Computed values

- Hf2MoZn2 [Cmmm]: r²SCAN C_abs/V of a small sphere in water (400–700 nm) 13 μm²/μm³, C_abs/V of a small sphere in water (700–1350 nm) 6.5 μm²/μm³
- Zr3RhPd2 [Cmmm]: r²SCAN C_abs/V of a small sphere in water (400–700 nm) 23 μm²/μm³, C_abs/V of a small sphere in water (700–1350 nm) 4.6 μm²/μm³
- TaMoC [No. 12]: r²SCAN C_abs/V of a small sphere in water (400–700 nm) 12 μm²/μm³, C_abs/V of a small sphere in water (700–1350 nm) 4.2 μm²/μm³
- Zr2IrSi2 [No. 12]: r²SCAN C_abs/V of a small sphere in water (400–700 nm) 12 μm²/μm³, C_abs/V of a small sphere in water (700–1350 nm) 4.8 μm²/μm³
- ScPdZnGa [F-43m]: r²SCAN C_abs/V of a small sphere in water (400–700 nm) 19 μm²/μm³, C_abs/V of a small sphere in water (700–1350 nm) 6.8 μm²/μm³
- CaAg10Ga2 [Fmmm]: r²SCAN C_abs/V of a small sphere in water (400–700 nm) 22 μm²/μm³, C_abs/V of a small sphere in water (700–1350 nm) 2.4 μm²/μm³
- Y2MgAu4In [No. 123]: r²SCAN C_abs/V of a small sphere in water (400–700 nm) 30 μm²/μm³, C_abs/V of a small sphere in water (700–1350 nm) 3.5 μm²/μm³
- W5Mo4Cr [No. 123]: r²SCAN C_abs/V of a small sphere in water (400–700 nm) 9.7 μm²/μm³, C_abs/V of a small sphere in water (700–1350 nm) 4.3 μm²/μm³